Calculated properties

Formula & Symmetry & Theory & Result \\
\hline
BeZnS2 & P3m1 & PBEsol on HSE06 bands+SOC & hole mobility in the ab plane at 300 K 60.62 cm²/Vs; μh (∥ c, 300 K) 36.66 cm²/Vs; hole mobility parallel to the applied stress at 300 K 36.66 cm²/Vs; mean hole mobility transverse to the applied stress at 300 K 60.62 cm²/Vs \\
ordered In0.5Al0.5P & P3m1 & PBEsol on HSE06 bands+SOC & hole mobility in the ab plane at 300 K 182.2 cm²/Vs; μh (∥ c, 300 K) 76.92 cm²/Vs; average μh in the strain plane at 300 K 182.2 cm²/Vs; mobility of holes along the normal to the strained plane at T = 300 K 76.92 cm²/Vs \\